- Y3Sc2InSb6 in P3m1, No. 156: r²SCAN cell volume V 338.5 Å³, number of atoms in the cell 12
- LaScAl2O6 in I-42m, No. 121: GGA-PBEsol cell volume V 202.0 Å³, number of formula units Z 2
- Mo4AuGeC2 in P-6m2, No. 187: rev-vdW-DF2 cell volume V (Z = 1) 110.7 Å³
- Hf3ZrPb8 in Cm, No. 8: PET-OMAD-S (machine-learned potential) cell volume V 589.3 Å³, number of formula units Z 2, volume per atom 24.55 Å³
- Cs2SnTe4 in Pnma: r2SCAN+rVV10 cell volume V 1162 Å³, number of formula units Z 4, volume per atom 41.51 Å³
- SiSn in Cm, No. 8: GGA-PBEsol cell volume V 641.9 Å³, number of formula units Z 12
- HfRhPt4 in C2/m: r²SCAN cell volume V (12 atoms) 187.8 Å³
- BaPbRu2O6 in I-42m: GGA-PBE cell volume V 260.9 Å³, number of atoms in the cell 20